Simulation summary

We ran r²SCAN on the (101) surface of Rh5Ni4 [I4/mmm] (13.2 Å film) and found that its surface energy is 2.41 J/m^2.
When the (010) surface of CoBi3 [P21/c] is calculated with r2SCAN+rVV10, the surface energy is 0.31 J/m^2.
When the HfTi<sub>5</sub>N<sub>6</sub> (131) surface [C2/m, #12] is calculated with r²SCAN, the surface energy is 1.50 J/m^2.
We ran r²SCAN on the BaLaZnRuO<sub>6</sub> (010) surface [P1, #1] (remark: may be polar) and found that its surface energy is 1.11 J/m^2.
We ran r²SCAN on the Mg<sub>3</sub>IrO<sub>6</sub> (21-34) surface [R-3, #148] and found that its surface energy is 1.39 J/m^2.
We ran r²SCAN on the Ba<sub>4</sub>Pt<sub>3</sub>O<sub>9</sub> (01-2) surface [P1, #1] and found that its surface energy is 0.78 J/m^2.
We ran r2SCAN+U on the Ca<sub>2</sub>Co<sub>3</sub>O<sub>8</sub> (010) surface [P-1, #2] (top layer O, then O and Ca) and found that its surface energy is 1.07 J/m^2.
We ran r²SCAN on the MgCdHf<sub>2</sub>N<sub>4</sub> (011) surface [P2/c, #13] and found that its surface energy is 1.29 J/m^2.
We ran r²SCAN on the stillwellite-type barium borophosphate (10-10) surface (top layer half a plane of O, then half a plane of O and BaP) and found that its surface energy is 0.55 J/m^2.
We ran r2SCAN+rVV10 on the Zr<sub>3</sub>NbO (111) surface [Pm-3m, #221] and found that its surface energy is 2.17 J/m^2.
When a (110) slab of manganese tetraboride (MnB<sub>4</sub>) [Im-3m, #229] (no spin) is calculated with r²SCAN, the surface energy is 0.41 J/m^2.
When the (001) surface of Ba3Al2P4 [Pnma] (ending in P over 2 Al) is calculated with r2SCAN+rVV10, the surface energy is 0.91 J/m^2.
We ran r²SCAN on the RbC<sub>2</sub>N<sub>7</sub>O<sub>6</sub> (100) surface [P-1, #2] (top layer half a plane of O, then O) and found that its surface energy is 0.10 J/m^2.
When the C<sub>7</sub>H<sub>9</sub>Cl<sub>4</sub>Hg<sub>2</sub>NO (010) surface [P-1, #2] (top layer Hg, then Cl) is calculated with r2SCAN+rVV10, the surface energy is 0.34 J/m^2.
When the VW<sub>8</sub> (100) surface [I4/mmm, #139] (9.4 Å film) is calculated with MACE-MPA-0 (machine-learned potential), the surface energy is 4.16 J/m^2.
When the K<sub>3</sub>AsSe<sub>3</sub> (210) surface [P2<sub>1</sub>3, #198] is calculated with r2SCAN+rVV10, the surface energy is 0.34 J/m^2.
We ran r²SCAN on the Sc<sub>5</sub>S<sub>7</sub> (010) surface [C2/m, #12] (top layer Sc<sub>5</sub>S<sub>7</sub>, then Sc<sub>5</sub>S<sub>7</sub>) and found that its surface energy is 1.15 J/m^2.
When the V<sub>2</sub>IrC (10-10) surface [P6<sub>3</sub>/mmc, #194] is calculated with r²SCAN, the surface energy is 2.56 J/m^2.
When the HfPd<sub>2</sub>Ag (110) surface [P4/mmm, #123] (9.6 Å film) is calculated with PET-OMat-S (machine-learned potential), the surface energy is 1.26 J/m^2.
We ran r²SCAN on the (110) surface of Ti3Sn [Cmcm] (ending in Ti over Sn) and found that its surface energy is 1.51 J/m^2.
When the RbPb<sub>2</sub>Sn<sub>2</sub> (100) surface [I4/mmm, #139] is calculated with r2SCAN+rVV10, the surface energy is 0.41 J/m^2.
When the Pb<sub>3</sub>SbTe<sub>2</sub> (10-13) surface [P-3m1, #164] is calculated with r2SCAN+rVV10, the surface energy is 0.38 J/m^2.
When the (121) surface of Fe4AlB4 [Immm] is calculated with r²SCAN, the surface energy is 2.18 J/m^2.
We ran r²SCAN on the Bi<sub>6</sub>NbO<sub>12</sub> (11-20) surface [R-3, #148] (top layer Bi, then O and O) and found that its surface energy is 0.33 J/m^2.